cubic MnCoNiCd (F-43m) was studied in HSE06 hybrid DFT, where its density of states within about 0.2 eV of the Fermi energy equals 0.441 states/eV per atom, its spin polarization around the Fermi energy equals -39.42 %, its Hill shear modulus equals 27.87 GPa, its Hill-averaged Young's modulus equals 66.44 GPa, its c11 equals 41.25 GPa and its c12 equals 33.30 GPa.

Within PBEsol+SOC, tetragonal CsRbRhCl4Br2 (I-4m2) is found to have a density of states within about 0.2 eV of the Fermi energy of 0.853 states/eV per atom, a highest spin magnetic moment among all atomic sites of 0.426 μ_B and a maximum magnitude of the site-projected orbital moment of 0.171 μ_B.

Within r2SCAN meta-GGA, the (110) tetragonal Fe5Al4Si surface (P4/mmm) (4.0 Å film) is found to have a density of states within about 0.2 eV of the Fermi energy of 0.520 states/eV per atom, a spin polarization around the Fermi energy of -39.71 % and a highest spin magnetic moment among all atomic sites of 2.766 μ_B.

Within r2SCAN meta-GGA, cubic Ta2MoCr (Fm-3m) is found to have a density of states within about 0.2 eV of the Fermi energy of 0.872 states/eV per atom and an average Fermi velocity of 5.424 10⁵ m/s.

InBSb2 (P-4m2) (+2% uniaxial strain along [100]) was studied in r2SCAN+D4, where its density of states within about 0.2 eV of the Fermi energy equals 0.088 states/eV per atom, its E_strain equals 2.607 meV atom⁻¹ and its stress along the uniaxial loading direction (positive for tension) equals 1.544 GPa.

Within r2SCAN meta-GGA, a thin (101)-oriented layer of HfTiSi (about 10 Å thick (on the ordered crystal's own axes), with Zr for the outermost Ti) is found to have a density of states within about 0.2 eV of the Fermi energy of 0.967 states/eV per atom.

tetragonal TaNbMoRh (P4mm) was studied in vdW-DF3-opt2, where its density of states within about 0.2 eV of the Fermi energy equals 0.750 states/eV per atom and its average Fermi velocity equals 3.962 10⁵ m/s.

Within DFT (PBEsol), the (100) tetragonal Co2PdSi2 surface (P4/mbm) (6.6 Å film) is found to have a density of states within about 0.2 eV of the Fermi energy of 0.686 states/eV per atom, a spin polarization around the Fermi energy of -6.79 % and a highest spin magnetic moment among all atomic sites of 0.555 μ_B.

Within AM05+SOC, V2BC (Amm2) is found to have a density of states within about 0.2 eV of the Fermi energy of 0.512 states/eV per atom.

hexagonal BaAuSn (P63/mmc) (+1.5% biaxial strain in the (11-20) plane, other dimensions held) was studied in DFT (PBEsol), where its density of states within about 0.2 eV of the Fermi energy equals 1.089 states/eV per atom, its E_strain equals 4.257 meV atom⁻¹ and its mean in-plane stress (negative in compression) equals 1.384 GPa.

Mo6IrPt (P4/mmm) was studied in rMS-RPBEl, where its density of states within about 0.2 eV of the Fermi energy equals 0.900 states/eV per atom.

Within MS-B86bl, LaAu4Cd3 (P4/mmm) (on the lattice of LaAu4Al3) is found to have a density of states within about 0.2 eV of the Fermi energy of 0.453 states/eV per atom.